Simulation summary

formula & symmetry & case & lab value & theory & result \\
\hline
GdPtF7 & P21/c & - & - & r2SCAN & mean Bader charge (Gd) 2.41 e; mean Bader charge (Pt) 2.10 e; mean Bader charge (F) -0.64 e \\
Ca3MgSe4 & P4/mmm & (110) surface & - & r2SCAN+rVV10 & surface energy 0.50 J/m² \\
Co$_3$Ti$_7$ & P6$_3$mc & - & - & r2SCAN & unscreened plasma energy of free electrons 1.67 eV; least unscreened plasma energy over polarisations 1.56 eV; lowest plasmon 17.16 eV; plasmonic quality −ε1/ε2 at 633 nm 0.03; sunlight absorbed by an opaque piece 38 %; daylight through a 10 nm film 18 % \\
CePaAsN2 & I4mm & - & - & r2SCAN shifted to the HSE06 gap & calculated onset above band gap 0.14 eV; onset of direct absorption at 10 per μm 1.03 eV; direct absorption at 589 nm 45 per μm; efficiency of an ideal solar cell 0.5 μm thick by direct absorption 19.9 % \\
P$\bar{6}$2m CaAgP (10$\bar{1}$0)/Fm$\bar{3}$m PbSe (100) & - & - & - & r2SCAN+rVV10 & work of separation 1.05 J/m²; shortest distance across 2.72 Å \\
ClF$_5$Rb$_2$Re & I4mm & - & - & r2SCAN & net magnetic moment 0.00 μB per atom \\
AlFeGa$_4$ & I4/mcm & - & - & r2SCAN & states at the Fermi level 0.33 per eV per atom \\
La2SnAs & Cmcm & (111) surface & - & r2SCAN & adsorption energy of whole H2 in r2SCAN -0.17 eV \\
CsCl-type TlI & Pm-3m & - & TlI (Cmcm): band gap = 2.8 eV & AM05 & calculated band gap 1.59 eV \\
HfMnN$_2$ & P3m1 & - & - & r2SCAN+U & volume 12.5 Å³ per atom \\
schafarzikite-type MgO$_4$Sb$_2$ & - & point defect O$_{\mathrm{i}}$ & - & HSE06 & transition level above valence band (+2/0) 0.95 eV; transition level below conduction band (+2/0) 2.47 eV; transition level above valence band (0/-2) 2.27 eV; transition level below conduction band (0/-2) 1.15 eV \\
Bi$_{11}$O$_{20}$P & P1 & - & - & r2SCAN & electron mass (at 14° from [101]) 2.9 m_e; electron mass (at 18° from [011]) 12 m_e; electron mass (at 4° from [11−1]) 16 m_e \\
Ca$_2$Mn$_3$O$_8$ & C2/m & - & - & Slack's formula on r2SCAN+U's elastic constants & lattice thermal conductivity at 300 K by Slack's formula 7.3 W/(m K) \\
TbZn$_3$ & Pnma & - & - & r2SCAN & nearest neighbours (Zn–Zn) 2.55 Å; nearest neighbours (Tb–Zn) 2.97 Å \\
P2$_1$/c XeF$_4$ (100)/P$\bar{3}$m1 TiS$_2$ (0001) & - & - & - & r2SCAN+rVV10 & work of separation 0.18 J/m²; shortest distance across 2.99 Å; interface dipole 0.01 eV \\
ordered Sn$_{0.5}$Ge$_{0.5}$O$_2$ & Cmmm & (110) surface plane, outermost layer O, subsurface Ge, from the bulk band edges & - & HSE06 & surface ionization energy 8.95 eV \\